Computed values

rutile MoO2 (space group P42/mnm) was studied in LDA, where its magnetic moment per formula unit equals 1.49 μB. Within r2SCAN, Cu3PS4 (copper thiophosphate) (space group I-42m, no. 121) is found to have a magnetic moment per formula unit of 0.00 μB. Within PBE, CrVO4 (space group I41md) is found to have a magnetic moment per formula unit of 3.0 μB. EuB6 (europium hexaboride) (space group Pm-3m, no. 221) was studied in RPBE, where its magnetic moment per formula unit equals 6.84 μB.